## CaCeN2 (space group R-3m)
r2SCAN results
nearest-neighbour bond length d(Ce–N): 2.42 angstrom
nearest-neighbour bond length d(Ca–N): 2.60 angstrom

## FeGe2 (space group No. 12)
r2SCAN results
remark: metallic, and in good metals electrons carry most of the heat
ratio of bulk modulus to shear modulus: 1.43
compressional wave velocity: 5.17 km/s
S-wave velocity V_S: 3.11 km/s
mean sound velocity v_m: 3.44 km/s
characteristic Debye temperature Θ: 418 K
κ_min: 1.1 W m⁻¹ K⁻¹

## LaCu2 on GaAs(001)
r2SCAN results
interface energy per unit area: -1.34 J/m^2

## Eu2(C2O4)(HPO3)2·4H2O (space group No. 2)
r2SCAN and HSE06 results
total (electronic + ionic) dielectric constant: 6.5

## alpha-AgSbS2 (space group No. 15), F-for-S substitution, site 8f at 0.14 0.15 0.7
HSE06 results
trap level E_t − E_v (+/0): 1.40 eV
trap depth E_c − E_t (+/0): 0.72 eV
trap level E_t − E_v (0/−): 1.46 eV
trap depth E_c − E_t (0/−): 0.66 eV

## In6PtGe2 (space group No. 189)
r2SCAN results
width of the hyperbolic region: 0.00 eV
mean ε2 over 800–2500 nm (interband only, no Drude term): 79

## C4H7I2NS2 (space group Cc)
r2SCAN + spin-orbit coupling results
magnitude of the valence-band spin splitting: 52 meV
CB spin splitting: 22 meV
conduction-band spin-splitting constant α: 0.09 eV Å

## SnMg15 (space group No. 187)
r2SCAN results
interband ε_2 at 3 eV: 3.3
interband ε_2 at 5 eV: 0.64

## sulvanite-type VCu3Te4
HSE06 with spin-orbit coupling where it matters, averaged at 300 K, over all directions results
average effective mass of holes with the HSE06 hybrid functional: 0.47 m_e

## KPb2Cl5 (space group P21/c), on the r2SCAN+rVV10 structure
HSE06 with spin-orbit coupling results
remark: it relaxed far from the starting structure
theoretical minimum direct band gap: 4.06 eV
measured: band gap = 4.79 eV (monoclinic)

## Hf4Ru3Pd (space group Pmmm)
r2SCAN results
5d orbital population per Hf atom (occupied states): 2.9
centre of gravity of the occupied Hf 5d states with respect to the Fermi energy: -3.08 eV
4d orbital population per Ru atom (occupied states): 7.4
centre of gravity of the occupied Ru 4d states with respect to the Fermi energy: -2.90 eV
4d orbital population per Pd atom (occupied states): 9.2
centre of gravity of the occupied Pd 4d states with respect to the Fermi energy: -4.28 eV

## Sc6Si2Te3Se (space group C2/m)
r2SCAN results
D(E_F): 0.41 per eV per atom

## TaNa2CsS4 (space group No. 121)
HSE06 results
ΔE_f: -1.32 eV atom⁻¹

## ordered SrSe0.25S0.75 (space group No. 12)
r2SCAN+rVV10 results
shear modulus G: 34.6 GPa
E-modulus: 85.0 GPa
ν: 0.23
volumetric mass density: 3.90 g/cm³
K: 52.2 GPa
elastic anisotropy index Aᵁ: 0.58

## BiTlAg2Cl6 (space group No. 146), +1% biaxial strain in the (0001) plane
r2SCAN results
ε_zz (z normal to the (0001) plane): -1.498 %

## ScCa2BaO4F (space group No. 140)
PBEsol results
theoretical minimum direct band gap: 4.038 eV